First-principles data

formula & symmetry & theory & extinction ratio of the wire-grid polarizer at 248 nm [dB] & TM transmittance of the wire grid at 248 nm [%] \\
\hline
Ti2W7Sn & P4/mmm & Meep, on r2SCAN & 36.9 & 48 \\